DFT results

Calculations on Co5Ni3 (Cmmm) with r2SCAN yield an unscreened Drude ħω_p of 6.82 eV, a minimum unscreened plasma energy over polarizations of 6.73 eV, a lowest-energy plasmon of 11.98 eV, a plasmonic figure of merit −ε′/ε″ at 633 nm of 0.46, a solar absorptance of an opaque sample of 29 % and a visible light transmission (VLT) through a 10 nm film of 20 %.
Calculations on β-NaN3 with r2SCAN (remark: elastically unstable) yield a single-crystal elastic constant C11 of 37.9 GPa, a single-crystal elastic constant C12 of 14.0 GPa, a single-crystal elastic constant C13 of 21.8 GPa, a single-crystal elastic constant C33 of 104 GPa, a single-crystal elastic constant C44 of -6.3 GPa and a single-crystal elastic constant C14 of -0.4 GPa.
Calculations on Sr2CaMg3 (110) (P4/mmm) (8.6 Å film) with PBEsol yield an electronic density of states near the Fermi level (within about 0.2 eV) of 1.026 states/eV per atom.
Calculations on the Ti_Ba× defect in orthorhombic perovskite BaTiO3 (30-atom cell) with r2SCAN yield a M_tot per cell of 1.998 μB and a highest spin moment of any atom of 1.235 μB.
Calculations on CaHfWO6 (P-31c) (at 300 K) with r2SCAN yield a median group velocity of heat-carrying phonons along the direction of lowest thermal conductivity of 1.5 km/s and a median τph (heat carriers, lowest-κ direction) of 13 ps.
With PET-OMat-S (machine-learned potential), we obtain for Au4Mg3In5 (P-43m) (remark: without LO-TO splitting) a highest optical phonon frequency at Γ of 190 cm-1.
With r2SCAN, we obtain for CaSc3Pd4 (P4/mmm) an intraband plasma frequency of 5.26 eV, a square root of the mean-square Fermi velocity of 6.09 ×10⁵ m/s, a figure of merit ρ0λ of 11.5 ×10⁻¹⁶ Ω m², a minimum plasma frequency of 4.50 eV, a maximum plasma frequency of 5.60 eV and a ρλ along the most favorable axis of 10.3 ×10⁻¹⁶ Ω m².
Calculations on the S_O defect in Sr2Bi2O2S3 (C2/m) (in the growth that favours it most) with r²SCAN with HSE06 band edges (remark: further charges may be stable) yield a formation energy E_f of the defect with charge -2 for a Fermi level at the top of the valence band of 5.11 eV.
With r²SCAN with HSE06 band edges, we obtain for the In_Zn defect in ZnAl10O16 (R3m) (in the growth that favours it most) a formation energy E_f of the defect with charge +1 for a Fermi level at the top of the valence band of -2.75 eV, a formation energy E_f of the defect with charge 0 for a Fermi level at the top of the valence band of 2.84 eV and a formation energy E_f of the defect with charge -1 for a Fermi level at the top of the valence band of 8.94 eV.
Calculations on Mg14CdZnO16 (P4/mmm) with r2SCAN yield a high-frequency edge of the phonon DOS of 721 cm-1, a highest Γ-point LO phonon wavenumber of 709 cm-1, an average phonon frequency ⟨ω⟩ of 374 cm-1, an equivalent Debye temperature for the first phonon frequency moment of 717 K, a max. phononic bandgap width of 23 cm-1 and a ZPVE of 69.5 meV atom⁻¹.
With PBEsol with spin–orbit coupling, we obtain for Os (P6_3/mmc) a resistivity at room temperature with current parallel to a of 9.0 micro-ohm cm and a resistivity parallel to c at room temperature of 6.0 micro-ohm cm. Experiment gives it a resistivity of 9.5 μΩ cm (hcp, 273 K) and a resistivity of 9.5 μΩ cm (hexagonal close packed, 293 K).
With r2SCAN, we obtain for SrAg5Ge2 (Immm) (remark: metallic, and in good metals electrons carry most of the heat) a B/G of 3.07, a longitudinal elastic wave velocity (vl) of 3.63 km/s, a shear wave velocity of 1.73 km/s, a mean sound speed of 1.95 km/s, a Debye temperature θD of 211 K and an amorphous limit of the lattice thermal conductivity of 0.52 W/(m K).